Within r2SCAN with the coupling to phonons, S$_{2}$SbSc$_{3}$ in #15 is found to have a Sommerfeld coefficient γ in r2SCAN of 11.35 mJ/(mol K²).